DFT results

Crystal, Symmetry, Functional, Remark, Formation energy [eV per atom], experiment
NaCd3O4, Pm-3m, r2SCAN meta-GGA, -, -1.2, -
CaSeO4·2H2O, C2/c, r2SCAN+rVV10, -, -1.5, formation enthalpy -407.9 kcal/mol for CaSeO4(H2O)2 (298 K)
Fe3AlSi2, P4/mmm, PET-OMat-S (machine-learned potential), -, -0.5, -
Ga8Te7Se5, P1, r2SCAN+rVV10, -, -0.5, -
HfTiAl, P6_3/mmc, DFT-LDA, -, -0.2, -
Ag5Cu, Amm2, PET-OMAD-S (machine-learned potential), -, 0.1, -
CaFe4Sb12, Im-3, r2SCAN+D4, -, -0.1, -
LaF3, P63/mmc, r2SCAN meta-GGA, -, -4.5, LaF3 (P-3c1): formation enthalpy -421 kcal/mol (298 K)
MnIrTe, F-43m, DFT (PBEsol), -, 0.0, -
ScGaO3, P63cm, r2SCAN meta-GGA, -, -3.0, -
VCo3Ni4, I4/mmm, BEEF-vdW, doubtful: it includes the strain energy of another functional's geometry, -0.1, -
orthorhombic GeS, -, DFT-LDA, -, -0.3, "formation enthalpy -69 kJ/mol, or -0.358 eV/atom (orthorhombic)"
Nb2VFe3Ir3Ni3, P-1, SevenNet-l3i5 (machine-learned potential), -, -0.3, -
C10H8FNO2S, P-1, r2SCAN+D3(BJ), -, -0.2, -
L12 Mn3Ir, Pm-3m, r2SCAN meta-GGA, -, -0.4, -
Zr2AuAl2, C2/m, r2SCAN meta-GGA, -, -0.6, -
PbMg3SeTe3, Pmm2, r2SCAN meta-GGA, -, -0.9, -
HfNb2MoC4, P2/m, r2SCAN+SOC, -, -0.6, -
Cs3Re2SF10, I4/mmm, r2SCAN meta-GGA, -, -2.5, -
C8H10, P2_1/c, r2SCAN+rVV10, -, -0.1, -
Rb5Zr4F21, P2_1, r2SCAN+rVV10, -, -3.8, -
LaPdCuSn2, P4/nmm, r2SCAN meta-GGA, -, -0.7, -
Nb4Sn3, I4/mmm, r2SCAN meta-GGA, -, -0.1, -
Nd2O2(O2), C2/m, r2SCAN meta-GGA, -, -3.1, -
Y2PdAg, Fm-3m, optB88-vdW, doubtful: it includes the strain energy of another functional's geometry, -0.7, -
TlAgBi2Te4, R-3m, r2SCAN+rVV10, -, -0.3, -
In2BiSe, Fd-3m, PET-OMat-S (machine-learned potential), -, -0.1, -
La4Si2O, I4/mmm, r2SCAN meta-GGA, -, -1.3, -
parkerite (Ni3Bi2S2), -, r2SCAN meta-GGA, -, -0.3, -
TiTaMo2, Cmcm, PET-OMAD-S (machine-learned potential), -, -0.1, -
CuAl3As2Te2, P-4m2, r2SCAN meta-GGA, -, -0.5, -
Cu2Mo2O5, P-1, r2SCAN meta-GGA, -, -1.5, -